First-principles data

When p-type conduction in orthorhombic YNaGeO4 (space group Pnma, No. 62) is calculated with HSE06 + spin-orbit coupling, the Seebeck coefficient α for a doping density of 1e+18/cm³ at 900 K is 800 uV/K, the Seebeck coefficient α for a doping density of 1e+19/cm³ at 900 K is 601 uV/K, the Seebeck coefficient α for a doping density of 1e+20/cm³ at 900 K is 403 uV/K and the Seebeck coefficient α for a doping density of 1e+21/cm³ at 900 K is 206 uV/K.
When hexagonal CuTmSi (space group P6_3/mmc, No. 194) is calculated with r2SCAN meta-GGA, the elastic shear modulus is 65.3 GPa, the elastic modulus (E) is 163 GPa, the Poisson's ratio (μ) is 0.24, the D_calc is 8.14 g/cc, the bulk modulus of elasticity is 101 GPa and the elastic anisotropy (universal index) is 0.69.
When cubic TcSeS (space group F-43m, No. 216) is calculated with HSE06 hybrid DFT, the calculated minimum direct band gap is 0.97 eV and the calculated band gap with SOC is 0.55 eV.
When orthorhombic WRuO5 (space group Amm2, No. 38) is calculated with PBEsol+DMFT, the largest long-lived d-shell local moment in the paramagnetic state is 0.192 μ_B, the max. instantaneous d moment is 1.546 μ_B and the quasiparticle mass enhancement is 1.193.
When monoclinic Al2HgSe2Te2 (space group C2, No. 5) is calculated with PET-OMat-S (machine-learned potential), the lowest optical phonon frequency at Γ (imaginary shown as negative) is 34.88 cm-1.
We ran r2SCAN meta-GGA on tetragonal Al3Rh2Ru (space group P4/mmm, No. 123) and found that its real part of the dielectric constant at a wavelength of 633 nm is 0.57 and its dielectric loss factor ε″ at 633 nm wavelength is 13.
We ran r2SCAN meta-GGA on a random mixed crystal of Ba0.75Ca0.25F2 (space group Pnma, No. 62) and found that its ΔE_mix is 27.2 meV per atom, its solid-solution interaction parameter W is 0.435 eV per shared site, its D_calc is 5.01 g/cc and its excess volume relative to Vegard's law is 2.0 %.
We ran r2SCAN meta-GGA on orthorhombic ordered Sc0.2Ga0.2Al0.6N (space group Imm2, No. 44) and found that its lowest optical phonon frequency at Γ (imaginary shown as negative) is 132.2 cm-1, its average ε_∞ is 4.963 and its zero-frequency electronic refractive index (directional average) is 2.228.
We ran r2SCAN meta-GGA on the (110) surface of orthorhombic CaB3O6H (space group Pna2_1, No. 33) (H-terminated, with O and H beneath, from the bulk band edges) and found that its E_vac − E_VBM is 7.4 eV.
When Zr67Y33 amorphous alloy is calculated with r2SCAN meta-GGA (remark: a learned potential made the glass; some cells are partly ordered; this method failed its lab check), the total thermal conductivity κ at room temperature is 4.45 W/m·K, the κ_el(300 K) is 3.91 W/m·K and the phonon contribution to the thermal conductivity at room temperature is 0.54 W/m·K.
When monoclinic Co3Ni3Te2O16 (space group Cm, No. 8) is calculated with r2SCAN+U, the average QTAIM charge of Ni is 1.51 e, the average QTAIM charge of Co is 1.55 e, the average QTAIM charge of Te is 3.36 e and the average QTAIM charge of O is -0.99 e.
We ran r2SCAN with HSE06 band edges on Ta on Y's site in T-YTaO4 (space group I41/a) (remark: further charges may be stable) and found that its number of singly occupied orbitals in the +2 charge state is 0.00, its number of singly occupied orbitals in the +1 charge state is 1 and its number of singly occupied orbitals in the 0 charge state is 2.
When tetragonal InCuAuNi (space group P4_2/mmc, No. 131) is calculated with mBEEF, the DOS near E_F (about ±0.4 eV) is 0.394 states/eV per atom.
When MnPt2Cu (space group P4/mmm) is calculated with r2SCAN meta-GGA, the manganese 3d occupation number per atom is 5.5, the occupied Mn 3d band center relative to the Fermi level is -2.96 eV, the platinum 5d occupation number per atom is 9.1, the occupied Pt 5d band center relative to the Fermi level is -3.32 eV, the copper 3d occupation number per atom is 9.7 and the occupied Cu 3d band center relative to the Fermi level is -2.49 eV.
When the (114) surface of orthorhombic Cu2Ba3O5 (space group Immm, No. 71) (Cu-terminated, with BaO beneath, from the bulk band edges) is calculated with r2SCAN meta-GGA, the E_vac − E_VBM is 3.9 eV.
We ran r2SCAN meta-GGA on tetragonal In4Rh (space group P4/mmm, No. 123) and found that its optical reflectivity R at 450 nm is 62 %, its optical reflectivity R at 550 nm is 56 %, its optical reflectivity R at 633 nm is 62 % and its optical reflectivity R at 650 nm is 63 %.